Calculated properties

Crystal  Functional  Remark  DC dielectric constant
amorphous Si67K17Na16 oxide  r2SCAN  a learned potential made the glass  5.73
amorphous Si60H21C19 at 2.053 g/cm³  r2SCAN  a learned potential made the glass  11.899
amorphous Si–Ca–B–O–N (31 at.% Si, 7.7 at.% Ca, 4.3 at.% B, 18.8 at.% O and 38.2 at.% N)  r2SCAN  a learned potential made the glass  8.904
amorphous Si–Mg–O (28.8 at.% Si, 6.8 at.% Mg and 64.4 at.% O)  r2SCAN  a learned potential made the glass  4.809
amorphous Zn–In–Sn–Si–O (22.1 at.% Zn, 11.1 at.% In, 6.4 at.% Sn, 3 at.% Si and 57.4 at.% O)  r2SCAN  a learned potential made the glass  13.643
amorphous GeTeSe (atomic ratio Ge:Te:Se = 7:40:53)  r2SCAN  -  19.534
amorphous Si–Mg–O–N (26.4 at.% Si, 13.6 at.% Mg, 47.4 at.% O and 12.6 at.% N)  r2SCAN  a learned potential made the glass  7.152
amorphous SnGeSeS (atomic ratio Sn:Ge:Se:S = 7:25:41:27)  r2SCAN  a learned potential made the glass  8.606